Calculations on the (101) facet of PdNiFe2 (#123) with r²SCAN yield a surface energy of 2.14 J/m².
With r2SCAN+rVV10 with HSE06 band edges, we obtain for In(101) on HfO2(−111) (baddeleyite structure) an electron barrier of 1.56 eV.
With LC-ωPBE, we obtain for W2CdSrO8 (#82) a theoretical smallest direct gap of 10.24 eV.
Calculations on NiCoFe2 (#187) with GGA-PBEsol yield a volume of 10.7 Å³ per atom.
Calculations on Mn6GePo4 (#139) with r2SCAN+rVV10 yield a largest atomic moment of 4.23 μB, a magnetisation of 0.00 T and a lead of parallel spins over the best other order of -330 meV per magnetic atom.
With PBEsol+DMFT, we obtain for MoW (#65) a largest lasting moment of a d shell in the paramagnet of 0.028 μB, a largest instantaneous moment of a d shell of 1.730 μB and a mass enhancement of the quasiparticles of 1.052.
Calculations on TaHf3C4 (#166) with r²SCAN yield an interband ε2 (3 eV) of 11 and an interband ε2 (5 eV) of 11.
With HSE, we obtain for Cu3Lu2CsSe5 (#63) a theoretical band gap of 2.16 eV.